MACE-MPA-0 (machine-learned potential) run on barium titanium oxide (Ba3TiO5) (P-43m) finished: conventional cell volume (Z = 1) = 183.8 Å³
r²SCAN run on BaRu2Ge2 (Fddd) finished: conventional cell volume = 864.0 Å³, number of formula units Z = 8
r²SCAN run on ordered Sn0.5Si0.5C3 (P3m1) finished: conventional cell volume (8 atoms) = 74.87 Å³
r2SCAN+U+rVV10 run on V(AsO4)F (P212121) finished: conventional cell volume (28 atoms) = 374.1 Å³
r2SCAN+rVV10 run on sodium silver mercury oxide (NaAgHgO2) (I4mm) finished: conventional cell volume = 152.4 Å³, number of atoms in the cell = 10
r2SCAN+U run on Rb2KUCl8 (P2/m) finished: conventional cell volume (Z = 1) = 458.5 Å³
SevenNet-0 (machine-learned potential) run on Sc-Pd-Zn compound Sc2PdZn (Immm) finished: conventional cell volume (Z = 2) = 148.8 Å³
r²SCAN run on ordered In1.75Ga0.25O3 (R-3) finished: conventional cell volume (hexagonal axes, 60 atoms) = 760.2 Å³
PET-MAD-S 1.6 (machine-learned potential) run on C54 NbSi2 (Fddd) finished: conventional cell volume (24 atoms) = 348.0 Å³
HSE run on gamma-TiAl (P4/mmm) finished: conventional cell volume = 32.06 Å³, number of atoms in the cell = 2
WC run on Pd-Ni compound PdNi2 (P-3m1) finished: conventional cell volume (3 atoms) = 36.30 Å³
r2SCAN0 run on Li3TaSSe3 (R3m) finished: conventional cell volume (hexagonal axes, 24 atoms) = 720.7 Å³
GGA-PBEsol run on Sc-Pd-Zn compound Sc2Pd2Zn (Immm) finished: conventional cell volume (Z = 2) = 175.8 Å³
MS-PBEl run on Zr-Rh compound ZrRh8 (I4/mmm) finished: conventional cell volume (Z = 2) = 259.0 Å³, volume per atom = 14.39 Å³
HSE run on MgPb2SnSe4 (C2/m) finished: conventional cell volume = 426.0 Å³, number of formula units Z = 2
optB88-vdW run on rock-salt CaSe (Fm-3m) finished: conventional cell volume (Z = 4) = 210.3 Å³